formula	symmetry	method	result
B3 beryllium selenide	-	MACE-MPA-0 (machine-learned potential)	cell volume V (Z = 4) 142.1 Å³; volume per atom 17.77 Å³
ZnSBr2	R3m	DFT (r2SCAN)	cell volume V (hexagonal axes) 2327 Å³; number of atoms in the cell 72
orthorhombic MgSc<sub>3</sub>O	Cmcm	DFT-PBEsol	cell volume V (20 atoms) 358.8 Å³
CuSeO3	P-1	DFT (r2SCAN)	cell volume V 406.2 Å³; number of formula units Z 6
monoclinic diindium trisulfide	Cm	r2SCAN+D3(BJ)	cell volume V (Z = 2) 227.7 Å³; volume per atom 22.77 Å³
tetragonal Hg<sub>2</sub>SiTe<sub>4</sub>	I-42m	mBEEF	cell volume V 489.0 Å³; number of atoms in the cell 14
tetragonal Ta<sub>2</sub>VRe<sub>2</sub>	I4mm	DFT (r2SCAN)	cell volume V 155.9 Å³; number of formula units Z 2; volume per atom 15.59 Å³
AuInSe2	P3m1	SevenNet-0 (machine-learned potential)	cell volume V (4 atoms) 117.8 Å³
triclinic LiOH·2H<sub>2</sub>O	P1	r2SCAN+rVV10	cell volume V (9 atoms) 62.73 Å³
V3S	P42/nbc	DFT (r2SCAN)	cell volume V (32 atoms) 398.1 Å³
monoclinic Re<sub>3</sub>MoS<sub>3</sub>Se<sub>2</sub>Te<sub>3</sub>	Cm	PBE+D3(BJ)	cell volume V (24 atoms) 486.8 Å³; volume per atom 20.28 Å³
orthorhombic barium platinate	Pnma	DFT (r2SCAN)	cell volume V (20 atoms) 309.8 Å³
triclinic HgAlBr<sub>4</sub>	P-1	r2SCAN+rVV10	cell volume V 368.3 Å³; number of atoms in the cell 12
monoclinic Ti<sub>4</sub>Ni<sub>4</sub>GeSi<sub>3</sub>	Pm	MACE-MPA-0 (machine-learned potential)	cell volume V (12 atoms) 161.7 Å³
orthorhombic IrGe<sub>2</sub>	Pnnm	r2SCAN+rVV10	cell volume V 101.8 Å³; number of atoms in the cell 6; volume per atom 16.97 Å³
monoclinic MnAl<sub>2</sub>VS<sub>5</sub>	Pm	DFT (r2SCAN)	cell volume V (Z = 2) 355.7 Å³